First-principles data

| Compound | Space group | Functional | Remark | Energy of mixing from ZnTe and PbTe in the F-43m structure [meV/atom] |
|---|---|---|---|---|
| PbTe2Zn | P-4m2, #115 | SevenNet-l3i5+D3(BJ) (machine-learned potential) | doubtful: the cell and its end members may not have kept one structure | 24.35 |